First-principles data

- CsYCu2OI4 [C2/m]: r²SCAN total magnetic moment 0.00 μB/formula unit
- MgRu2O6 [Pbcn]: r2SCAN+rVV10 net moment m per formula unit 0.00 Bohr magnetons